DFT results

- Ta3CoW2Mo3 (R3): BLYP (remark: another spin order may be lower) net moment per formula unit 1.53 μB
- CrNbSe₄ (Cmmm): LDA (remark: another spin order may be lower) net magnetic moment 2.6 μB per formula unit